Computed values

MACE-MPA-0 (machine-learned potential) gives Ga2NTi6 (space group I4/mmm, no. 139) (remark: doubtful) a G_Hill of 52.10 GPa, a Young's modulus (Voigt–Reuss–Hill average) of 138.7 GPa, a single-crystal elastic constant C11 of 163.3 GPa, a single-crystal elastic constant C12 of 123.7 GPa, a single-crystal elastic constant C44 of 97.16 GPa and a Hill-averaged Poisson ratio of 0.331.